Calculated properties

r2SCAN+U predicts that Bi₂MgMnO₆ [P2₁/c] has a bulk modulus of 118 GPa.